compound, space group, functional, result
Ba6Te5Se, C2/m, r2SCAN+rVV10 and r2SCAN, α_h 2.23; binding energy E_pol of a hole polaron 41 meV; polaronic hole mass 1.0 m_e; average LO phonon energy 18 meV
Tb2TiO5, Pnma, DFT-r2SCAN, α_h 3.86; binding energy E_pol of a hole polaron 293 meV; average LO phonon energy 73 meV
rhombohedral WMg2CaO6, R3, DFT-r2SCAN, α_h 6.58; average LO phonon energy 79 meV
monoclinic PrHF10B2, P2_1/m, DFT-r2SCAN, α_h 18.2; average LO phonon energy 50 meV